Calculated properties

We ran r2SCAN+rVV10 on La6Ge2Se3S (space group C2/m, No. 12) and found that its average La Bader charge is 1.59 e, its average Ge Bader charge is -1.88 e, its average Se Bader charge is -1.42 e and its average S Bader charge is -1.50 e.

When Ba4Au3Bi (space group I4/mmm, No. 139) is calculated with r2SCAN, the reflectivity for light of wavelength 450 nm is 31 %, the reflectivity for light of wavelength 550 nm is 49 %, the reflectivity for light of wavelength 633 nm is 51 % and the reflectivity for light of wavelength 650 nm is 51 %.